La2YNi2 (P4/mbm) / r²SCAN / real relative permittivity (n² − k²) at 633 nm -8.3 / optical dielectric constant (imaginary part, 633 nm) 25
YRhAs (P-62m) / r²SCAN / real relative permittivity (n² − k²) at 633 nm 6.5 / optical dielectric constant (imaginary part, 633 nm) 14
NiIr2 (P-3m1) / r²SCAN / real relative permittivity (n² − k²) at 633 nm -23 / optical dielectric constant (imaginary part, 633 nm) 26
ZnZr4N2S (P-6m2) / r²SCAN / real relative permittivity (n² − k²) at 633 nm -4.9 / optical dielectric constant (imaginary part, 633 nm) 17